1. Si17N21 (space group C2/m): DD-r²SCANH calculated band gap 3.91 eV
2. Cu2Na2S2Br (space group R-3m): r²SCAN+rVV10, for the best-conducting or the mean polarisation energy of the lowest plasmon for the best-conducting or the mean polarisation 1.55 eV